Computed values

Calculations on La₃InSb (space group Fmmm) with r2SCAN+rVV10 yield an E_f of -0.83 eV atom⁻¹.
Calculations on Sc₂GeS (space group R3̄m) with HSE06 hybrid DFT yield an E_f of -1.46 eV atom⁻¹.
Calculations on Y₇SbAs₅ (space group Cmcm) with r2SCAN+rVV10 yield an E_f of -1.63 eV atom⁻¹.
Calculations on Cr₂InSi (space group P1̄) with r2SCAN meta-GGA yield an E_f of -0.10 eV atom⁻¹.
Calculations on Ga₂GeTe₄ (space group I4̄) with r2SCAN+rVV10 yield an E_f of -0.18 eV atom⁻¹.
With HSE06 hybrid DFT, we obtain for BeGeN₂ (space group Pna2₁) an E_f of -0.69 eV atom⁻¹.
Calculations on NiCu₄P₂ (space group P4/mmm) with r2SCAN+rVV10 yield an E_f of 0.03 eV atom⁻¹.
With r2SCAN meta-GGA, we obtain for Ba₂Ta₅O₉ (space group P4/mmm) an E_f of -2.83 eV atom⁻¹.
With r2SCAN+rVV10, we obtain for InF₄ (space group C2/m) an E_f of -2.18 eV atom⁻¹.
With r2SCAN-L, we obtain for α-ThSi2-type LaSi₂ (remark: doubtful: it includes the strain energy of another functional's geometry) an E_f of -0.66 eV atom⁻¹. In the lab, it shows a formation enthalpy of -44.4 kcal/mol (298 K).
With r2SCAN meta-GGA, we obtain for MoRu2 (space group C2/m) an E_f of 0.01 eV atom⁻¹.
Calculations on Cs5SbO (space group Immm) with r2SCAN+rVV10 yield an E_f of -0.83 eV atom⁻¹.
With rev-vdW-DF2, we obtain for BaPbI (space group R-3m) an E_f of -1.27 eV atom⁻¹.
Calculations on ordered Sn₀.₅Ge₀.₅ (space group P6₃/mmc) with DFT-LDA (remark: doubtful: it includes the strain energy of another functional's geometry) yield an E_f of 0.04 eV atom⁻¹.
With r2SCAN+rVV10, we obtain for MgIn6Bi2 (space group C2/c) an E_f of 0.00 eV atom⁻¹.
With r2SCAN+U, we obtain for Sr₄MnSn₃O₁₂ (space group Im3̄m) an E_f of -2.52 eV atom⁻¹.
Calculations on Al₂RuVO₆ (space group P1̄) with r2SCAN+U yield an E_f of -2.51 eV atom⁻¹.
With r2SCAN meta-GGA, we obtain for TaZn₇ (space group Fm3̄m) an E_f of -0.01 eV atom⁻¹.
With r2SCAN meta-GGA, we obtain for Fe₅Al₃ (space group Im3̄m) an E_f of -0.13 eV atom⁻¹.
Calculations on ferroelectric LiNbO3 (space group R3c) with HSEsol yield an E_f of -2.72 eV atom⁻¹. In the lab, LiNbO3 (R3c) shows a formation enthalpy of -1338 kJ/mol.
Calculations on FePd₆Ga (space group P4/mmm) with r2SCAN meta-GGA yield an E_f of -0.30 eV atom⁻¹.
With HSE06 hybrid DFT, we obtain for HfNbTi3C5 (space group I4mm) (remark: doubtful: it includes the strain energy of another functional's geometry) an E_f of -0.95 eV atom⁻¹.
With r2SCAN meta-GGA, we obtain for Cr2MnGe (space group P-42m) an E_f of 0.04 eV atom⁻¹.
Calculations on Ru₂CoNi₂Al₃ (space group R3m) with MACE-MPA-0 (machine-learned potential) yield an E_f of -0.44 eV atom⁻¹.
With r2SCAN meta-GGA, we obtain for In6MoO12 (space group R-3) an E_f of -1.88 eV atom⁻¹.
With r2SCAN meta-GGA, we obtain for CeCd(PO4)2 (space group I-4m2) an E_f of -2.65 eV atom⁻¹.
With r2SCAN+D3(BJ), we obtain for Ir₂CuPt (space group Fm3̄m) an E_f of 0.35 eV atom⁻¹.
With r2SCAN+U, we obtain for SrMnSiO₅ (space group Pnma) an E_f of -2.72 eV atom⁻¹.
With r2SCAN meta-GGA, we obtain for Pd₃Ag (space group Cmmm) an E_f of -0.03 eV atom⁻¹.
With vdW-DF-cx, we obtain for NbIr (space group P4/mmm) an E_f of -0.54 eV atom⁻¹.
Calculations on NaAg₃Al₂B₂S₈ (space group C2) with r2SCAN meta-GGA yield an E_f of -0.73 eV atom⁻¹.
With r2SCAN+rVV10, we obtain for Rb2CuTaSe4 (space group Fddd) an E_f of -1.12 eV atom⁻¹.